{"formula": "GaCuSr2O3S", "sg": "P4/nmm, #129", "xc": "r²SCAN", "second-order elastic constant C11 [GPa]": 182, "second-order elastic constant C12 [GPa]": 95.7, "second-order elastic constant C13 [GPa]": 61.8, "second-order elastic constant C33 [GPa]": 148, "second-order elastic constant C44 [GPa]": 60.1, "second-order elastic constant C66 [GPa]": 82.8}
{"formula": "KSbSe2", "sg": "P-1, #2", "xc": "r2SCAN+rVV10", "second-order elastic constant C11 [GPa]": 40.5, "second-order elastic constant C12 [GPa]": 9.5, "second-order elastic constant C13 [GPa]": 7.3, "second-order elastic constant C22 [GPa]": 37.5, "second-order elastic constant C23 [GPa]": 9.8, "second-order elastic constant C33 [GPa]": 60.3}
{"formula": "rhombohedral lead phosphate", "xc": "r2SCAN+rVV10", "second-order elastic constant C11 [GPa]": 104, "second-order elastic constant C12 [GPa]": 95.5, "second-order elastic constant C13 [GPa]": 49.7, "second-order elastic constant C33 [GPa]": 151, "second-order elastic constant C44 [GPa]": 27.2, "second-order elastic constant C14 [GPa]": 5.4}
{"formula": "Sn3MgCa4", "sg": "I4/mcm, #140", "xc": "r²SCAN", "second-order elastic constant C11 [GPa]": 71.4, "second-order elastic constant C12 [GPa]": 33.4, "second-order elastic constant C13 [GPa]": 22.5, "second-order elastic constant C33 [GPa]": 59.8, "second-order elastic constant C44 [GPa]": 14.2, "second-order elastic constant C66 [GPa]": 31.8}
{"formula": "Rb4LiZn3F12", "sg": "Im-3m", "xc": "r²SCAN", "second-order elastic constant C11 [GPa]": 88.2, "second-order elastic constant C12 [GPa]": 48.3, "second-order elastic constant C44 [GPa]": 40.6}
{"formula": "ScMgZn2", "sg": "P63/mmc", "xc": "r²SCAN", "second-order elastic constant C11 [GPa]": 136, "second-order elastic constant C12 [GPa]": 47.9, "second-order elastic constant C13 [GPa]": 25.5, "second-order elastic constant C33 [GPa]": 178, "second-order elastic constant C44 [GPa]": 45.6}
{"formula": "Sc3CAs", "sg": "Cmcm, #63", "xc": "r²SCAN", "second-order elastic constant C44 [GPa]": 79.1, "second-order elastic constant C55 [GPa]": 82.3, "second-order elastic constant C66 [GPa]": 86.7}
{"formula": "Ba6SeS5", "sg": "C2/m, #12", "xc": "r2SCAN+rVV10", "second-order elastic constant C44 [GPa]": 35.1, "second-order elastic constant C55 [GPa]": 35.1, "second-order elastic constant C66 [GPa]": 26.6, "second-order elastic constant C15 [GPa]": -12.1, "second-order elastic constant C25 [GPa]": 12.0, "second-order elastic constant C35 [GPa]": 0.0}
{"formula": "SnAg2Ba2", "sg": "C2/c, #15", "xc": "r²SCAN", "second-order elastic constant C11 [GPa]": 54.2, "second-order elastic constant C12 [GPa]": 28.8, "second-order elastic constant C13 [GPa]": 25.3, "second-order elastic constant C22 [GPa]": 60.4, "second-order elastic constant C23 [GPa]": 26.2, "second-order elastic constant C33 [GPa]": 62.0}
{"formula": "Ca2CuGe2", "sg": "C2/m", "xc": "r²SCAN", "second-order elastic constant C11 [GPa]": 111, "second-order elastic constant C12 [GPa]": 34.4, "second-order elastic constant C13 [GPa]": 29.8, "second-order elastic constant C22 [GPa]": 131, "second-order elastic constant C23 [GPa]": 34.1, "second-order elastic constant C33 [GPa]": 117}
{"formula": "C4H6FKN2O6S", "sg": "P-1, #2", "xc": "r2SCAN+rVV10", "second-order elastic constant C11 [GPa]": 43.4, "second-order elastic constant C12 [GPa]": 13.6, "second-order elastic constant C13 [GPa]": 12.4, "second-order elastic constant C22 [GPa]": 42.9, "second-order elastic constant C23 [GPa]": 14.6, "second-order elastic constant C33 [GPa]": 42.1}
{"formula": "Ca2RuGa3", "sg": "P63/mmc", "xc": "r²SCAN", "second-order elastic constant C11 [GPa]": 116, "second-order elastic constant C12 [GPa]": 37.1, "second-order elastic constant C13 [GPa]": 50.6, "second-order elastic constant C33 [GPa]": 180, "second-order elastic constant C44 [GPa]": 56.6}
{"formula": "Zr4Ga2S", "sg": "C2/m", "xc": "r²SCAN", "second-order elastic constant C11 [GPa]": 142, "second-order elastic constant C12 [GPa]": 120, "second-order elastic constant C13 [GPa]": 75.6, "second-order elastic constant C22 [GPa]": 178, "second-order elastic constant C23 [GPa]": 89.5, "second-order elastic constant C33 [GPa]": 245}
{"formula": "GaPd8Ge2", "sg": "C2/m, #12", "xc": "r²SCAN", "second-order elastic constant C44 [GPa]": 43.4, "second-order elastic constant C55 [GPa]": 25.6, "second-order elastic constant C66 [GPa]": 38.6, "second-order elastic constant C15 [GPa]": -14.5, "second-order elastic constant C25 [GPa]": 11.4, "second-order elastic constant C35 [GPa]": 4.0}
{"formula": "MoV2B4", "sg": "Immm, #71", "xc": "r²SCAN", "second-order elastic constant C11 [GPa]": 649, "second-order elastic constant C12 [GPa]": 161, "second-order elastic constant C13 [GPa]": 130, "second-order elastic constant C22 [GPa]": 539, "second-order elastic constant C23 [GPa]": 168, "second-order elastic constant C33 [GPa]": 636}
{"formula": "UPb2CaO6", "sg": "P2_1/c, #14", "xc": "r²SCAN", "second-order elastic constant C46 [GPa]": 0.6}